Calculated properties

r2SCAN with HSE06 band edges gives Zn replacing Ga (Zn_{Ga}) in MgGa2GeN4 (I-42m) (remark: further charges may be stable) a unpaired electrons (charge 0) of 1 and a unpaired electrons (charge -1) of 0.00.